Calculated properties

PtCl3I (C2/m), +1.2% biaxial strain in the (001) plane | r²SCAN+D3(BJ) | strain-induced change in total energy: 0.861 meV atom⁻¹ | average in-plane normal stress (+ tensile, − compressive): 0.449 GPa
LaIrSi (P213) | PBEsol + spin-orbit coupling | superconducting Tc for a Coulomb pseudopotential of 0.10: 0.32 K | superconducting Tc for a Coulomb pseudopotential of 0.16: 0.00 K